{"formula": "La3Si6N11", "sg": "P4bm, no. 100", "xc": "r2SCAN", "shear modulus G [GPa]": 104, "elastic modulus [GPa]": 258, "Poisson ratio": 0.24, "theoretical density [g/cm3]": 4.87, "bulk modulus [GPa]": 161, "universal anisotropy factor AU": 0.19}
{"formula": "Sr2AlSbTe5", "sg": "Cmc21, no. 36", "xc": "r2SCAN+rVV10", "shear modulus G [GPa]": 17.7, "elastic modulus [GPa]": 45.7, "Poisson ratio": 0.29, "theoretical density [g/cm3]": 5.37, "bulk modulus [GPa]": 35.9, "universal anisotropy factor AU": 1.1}
{"formula": "PdGaAl", "sg": "F-43m, no. 216", "xc": "r2SCAN", "shear modulus G [GPa]": 27.9, "elastic modulus [GPa]": 77.6, "Poisson ratio": 0.39, "theoretical density [g/cm3]": 6.56, "bulk modulus [GPa]": 119, "universal anisotropy factor AU": 0.30}
{"formula": "Ag6TcF12", "sg": "R-3, no. 148", "xc": "r2SCAN", "shear modulus G [GPa]": 10, "elastic modulus [GPa]": 28}